Computed values

Formula	Space group	Theory	Cohesive energy of the solid [eV/atom]	Crystallographic density D$_x$ [g cm⁻³]
BaMgSr$_{14}$	Amm2	r2SCAN	1.77	2.64